Within r2SCAN+U, the (21-34) surface of TiNb3O6 (R-3) (ending in TiNb3O6 over TiNb3O6) is found to have an outer atoms move out from slab middle (Ti) of -0.26 Å.

Within r²SCAN, trigonal TiBaP2S8 (P-3, trigonal) is found to have a band centre from the valence band top (filled shells, S 3p) of -2.46 eV.

orthorhombic Li2SiS3 (Cmc21, orthorhombic) was studied in HSE06, where its calculated least direct gap equals 4.35 eV.

Within r²SCAN, triclinic Ca3GeSi2O9 (P-1, triclinic) is found to have an elastic constant (C45) of -0.6 GPa, an elastic constant (C46) of 1.5 GPa and an elastic constant (C56) of -0.6 GPa.

Within LDA, Cu2MoSe4 (I-42m) is found to have a hole mass (harmonic mean over directions) of 0.588 m_e, a shear modulus (Hill average) of 20.31 GPa, a Young's modulus (Hill average) of 50.93 GPa, an elastic constant C11 of 110.7 GPa and an elastic constant C12 of 16.33 GPa.

PdCu3 in contact with diamond (110) was studied in r2SCAN with HSE06 band edges (remark: this method failed its lab check), where its electron barrier equals 4.05 eV and its hole barrier equals 1.25 eV.

tetragonal Eu4Na5Si4O16F (I-4, tetragonal) (T = 300 K) was studied in r²SCAN, where its frequency below which heat is carried (50%) equals 51 cm-1 and its frequency below which heat is carried (90%) equals 280 cm-1.

Within HSE06, the (110) surface of NaLiZnSe2 (C2/m) (11.4 Å film) is found to have a calculated band gap of 2.83 eV.

monoclinic PuAg2Tl2Se4 (C2/m, monoclinic) was studied in r2SCAN+rVV10 shifted to the HSE06 gap, where its calculated onset above band gap equals 0.17 eV, its onset of direct absorption at 10 per μm equals 1.28 eV, its direct absorption at 589 nm equals 12 per μm and its efficiency of an ideal solar cell 0.5 μm thick by direct absorption equals 25.0 %.

cubic Co2TaMg (Fm-3m, cubic) was studied in r2SCAN+SOC, where its calculated band gap equals 0.00 eV.

cubic MnCr2Zr (F-43m, cubic) was studied in r²SCAN, where its density equals 7.748 g/cm³, its mean distance to the nearest neighbour equals 2.592 Å, its lattice constant a equals 5.986 Å and its mean distance from the Zr site to its 8 nearest neighbours equals 2.592 Å.

Within r2SCAN+rVV10 shifted to the HSE06 gap, orthorhombic AgRb2AsS4 (Fddd, orthorhombic) is found to have a refractive index at 589 nm (along a) of 2.19, a refractive index at 589 nm (along b) of 2.07 and a refractive index at 589 nm (along c) of 2.06.

orthorhombic Ga2RuTi3Ge3 (Pmmm, orthorhombic) was studied in r²SCAN, where its formation energy equals -0.33 eV/atom.

monoclinic Ta2Nb4As3Bi3 (Cm, monoclinic) (biaxial ε∥ = -3%, (100) plane) was studied in PET-OMat-S (machine-learned potential), where its volume equals 20.2 Å³/atom.

Within r²SCAN, Cu2ZnSiSeS3 (Cm) (at 600 K) is found to have a lattice thermal conductivity (a) of 3.3 W/(m K), a lattice thermal conductivity (b) of 2.9 W/(m K) and a lattice thermal conductivity (c) of 2.9 W/(m K).

Within HSE06, orthorhombic ordered Hg0.5Cd0.5S(0 1 0) (Pmn21, orthorhombic) (terminated by a half-occupied layer of HgS, with CdS beneath, from the bulk band edges) is found to have a surface ionization energy of 6.83 eV.

Within r2SCAN with HSE06 band edges, N on the O site in clinoenstatite (magnesium metasilicate) (P21/c, monoclinic) (4e site (0.39, 0.22, 0.51)) is found to have an emission width at 300 K (electron capture at charge 0) of 0.85 eV.

Within r²SCAN, monoclinic ScYO2Te (P21/m, monoclinic) is found to have a static dielectric constant of 17.3.

A missing In atom complexed with Te on the As site in CuAu-type In0.5Ga0.5As (chemically ordered alloy) was studied in HSE06, where its net spin moment (charge 0) equals 2 μB, its net spin moment (charge -1) equals 1 μB and its net spin moment (charge -2) equals 0 μB.

I-42d MgGeP2(100) on I-42d CuBSe2(101) was studied in r2SCAN+rVV10 with HSE06 band edges, where its valence offset (film less substrate) equals 0.02 eV and its conduction offset (film less substrate) equals -0.24 eV.

triclinic Al2ZnSeTe3 (P1, triclinic) (under uniaxial strain of -0.75% in the [001] direction) was studied in PBEsol, where its lowest optical phonon at the zone centre (negative if imaginary) equals 62.15 cm⁻¹, its mean electronic relative permittivity equals 8.257 and its long-wavelength refractive index (mean over directions) equals 2.873.

Within r2SCAN+SOC, cubic GaCuHf2 (Fm-3m, cubic) (remark: doubtful) is found to have a mean Fermi velocity of 3.005 10⁵ m/s.

Within r2SCAN+rVV10, monoclinic PaLiKSe3 (P21/m, monoclinic) is found to have a calculated least direct gap of 0.73 eV and a calculated band gap with spin-orbit coupling of 0.56 eV.

Within r²SCAN, NdZnSbO (P4/nmm) is found to have a formation energy of -1.85 eV/atom.